Computed values

a-Co$_{45}$B$_{35}$Fe$_{20}$
functional: r2SCAN meta-GGA
remark: a learned potential made the glass
phonon entropy S$_{ph}$ (T = 300 K): 2.61 k_B per atom
zero-point energy: 58.1 meV atom⁻¹

melt-quenched amorphous TiO$_{2}$-GeO$_{2}$-Nb$_{2}$O$_{5}$ (molar ratio 66.7:24:9.3)
functional: r2SCAN+rVV10
remark: a learned potential made the glass
phonon entropy S$_{ph}$ (T = 300 K): 2.14 k_B per atom
zero-point energy: 75.6 meV atom⁻¹

amorphous Zr35Ta28Nb27Ge10 oxide
functional: r2SCAN+rVV10
remark: a learned potential made the glass
phonon entropy S$_{ph}$ (T = 300 K): 2.32 k_B per atom
zero-point energy: 71.6 meV atom⁻¹

melt-quenched amorphous Si$_{0.6}$B$_{0.4}$O$_{0.79}$N$_{0.67}$
functional: r2SCAN+rVV10
remark: a learned potential made the glass
phonon entropy S$_{ph}$ (T = 300 K): 1.37 k_B per atom
zero-point energy: 119 meV atom⁻¹

melt-quenched amorphous Ta$_{2}$O$_{5}$-Bi$_{2}$O$_{3}$-La$_{2}$O$_{3}$-ZrO$_{2}$ (molar ratio 61.1:13:11.1:14.8)
functional: r2SCAN+rVV10
remark: a learned potential made the glass
phonon entropy S$_{ph}$ (T = 300 K): 2.63 k_B per atom
zero-point energy: 67.0 meV atom⁻¹

melt-quenched amorphous La$_{2}$O$_{3}$-ZrO$_{2}$-HfO$_{2}$-TiO$_{2}$ (molar ratio 46:23.4:17.5:13.1)
functional: r2SCAN+rVV10
remark: a learned potential made the glass
phonon entropy S$_{ph}$ (T = 300 K): 2.85 k_B per atom
zero-point energy: 56.5 meV atom⁻¹

amorphous Zn71Ga15In14 oxide
functional: r2SCAN+rVV10
remark: a learned potential made the glass
phonon entropy S$_{ph}$ (T = 300 K): 2.77 k_B per atom
zero-point energy: 59.8 meV atom⁻¹

a-Co$_{66}$B$_{28}$W$_{6}$
functional: r2SCAN meta-GGA
remark: a learned potential made the glass
phonon entropy S$_{ph}$ (T = 300 K): 2.83 k_B per atom
zero-point energy: 53.5 meV atom⁻¹

melt-quenched amorphous SnO$_{2}$-ZnO-ZrO$_{2}$-In$_{2}$O$_{3}$ (molar ratio 53.4:30.4:11.5:4.7)
functional: r2SCAN+rVV10
remark: a learned potential made the glass
phonon entropy S$_{ph}$ (T = 300 K): 2.51 k_B per atom
zero-point energy: 65.1 meV atom⁻¹

melt-quenched amorphous Si$_{0.72}$Al$_{0.28}$O$_{0.73}$N$_{0.76}$
functional: r2SCAN+rVV10
remark: a learned potential made the glass
phonon entropy S$_{ph}$ (T = 300 K): 1.40 k_B per atom
zero-point energy: 105 meV atom⁻¹

a-Zr$_{59}$Ta$_{34}$Ni$_{7}$
functional: r2SCAN meta-GGA
remark: a learned potential made the glass
phonon entropy S$_{ph}$ (T = 300 K): 4.86 k_B per atom
zero-point energy: 23.6 meV atom⁻¹

amorphous Si51Ca22B14Al13 oxide
functional: r2SCAN+rVV10
remark: a learned potential made the glass
phonon entropy S$_{ph}$ (T = 300 K): 1.85 k_B per atom
zero-point energy: 98.2 meV atom⁻¹

amorphous Fe71W15B14
functional: r2SCAN meta-GGA
remark: a learned potential made the glass
phonon entropy S$_{ph}$ (T = 300 K): 3.32 k_B per atom
zero-point energy: 43.7 meV atom⁻¹

melt-quenched amorphous Te$_{66}$S$_{20}$Ge$_{9}$Ag$_{5}$
functional: r2SCAN+rVV10
remark: a learned potential made the glass
phonon entropy S$_{ph}$ (T = 300 K): 5.52 k_B per atom
zero-point energy: 22.7 meV atom⁻¹

melt-quenched amorphous In$_{2}$O$_{3}$-HfO$_{2}$-SiO$_{2}$-GeO$_{2}$ (molar ratio 33.3:36:22.7:8)
functional: r2SCAN+rVV10
remark: a learned potential made the glass
phonon entropy S$_{ph}$ (T = 300 K): 2.43 k_B per atom
zero-point energy: 71.2 meV atom⁻¹

amorphous Nb76Ti24 oxide
functional: r2SCAN+rVV10
remark: a learned potential made the glass
phonon entropy S$_{ph}$ (T = 300 K): 2.29 k_B per atom
zero-point energy: 72.3 meV atom⁻¹

melt-quenched amorphous Al$_{2}$O$_{3}$-HfO$_{2}$-La$_{2}$O$_{3}$ (molar ratio 54.6:31.9:13.4)
functional: r2SCAN+rVV10
remark: a learned potential made the glass
phonon entropy S$_{ph}$ (T = 300 K): 2.02 k_B per atom
zero-point energy: 79.6 meV atom⁻¹

melt-quenched amorphous Al$_{2}$O$_{3}$-Y$_{2}$O$_{3}$-ZrO$_{2}$ (molar ratio 67.9:10.7:21.4)
functional: r2SCAN+rVV10
remark: a learned potential made the glass
phonon entropy S$_{ph}$ (T = 300 K): 1.79 k_B per atom
zero-point energy: 84.5 meV atom⁻¹

melt-quenched amorphous SiO$_{2}$-B$_{2}$O$_{3}$-ZrO$_{2}$ (molar ratio 80:14.3:5.7)
functional: r2SCAN+rVV10
remark: a learned potential made the glass
phonon entropy S$_{ph}$ (T = 300 K): 1.71 k_B per atom
zero-point energy: 109 meV atom⁻¹

a-Fe$_{61}$Ta$_{20}$Cr$_{19}$
functional: r2SCAN meta-GGA
remark: a learned potential made the glass; some cells are partly ordered
phonon entropy S$_{ph}$ (T = 300 K): 3.80 k_B per atom
zero-point energy: 34.1 meV atom⁻¹

melt-quenched amorphous Si$_{0.5}$La$_{0.31}$Zr$_{0.19}$O$_{0.94}$N$_{0.6}$
functional: r2SCAN+rVV10
remark: a learned potential made the glass
phonon entropy S$_{ph}$ (T = 300 K): 2.12 k_B per atom
zero-point energy: 83.4 meV atom⁻¹

a-Ti$_{53}$Zr$_{47}$
functional: r2SCAN meta-GGA
remark: a learned potential made the glass; some cells are partly ordered
phonon entropy S$_{ph}$ (T = 300 K): 4.28 k_B per atom
zero-point energy: 29.0 meV atom⁻¹

amorphous Ta64La36 oxide
functional: r2SCAN+rVV10
remark: a learned potential made the glass
phonon entropy S$_{ph}$ (T = 300 K): 2.71 k_B per atom
zero-point energy: 65.6 meV atom⁻¹

amorphous Sb26Ge8S66
functional: r2SCAN+rVV10
remark: a learned potential made the glass
phonon entropy S$_{ph}$ (T = 300 K): 4.19 k_B per atom
zero-point energy: 36.1 meV atom⁻¹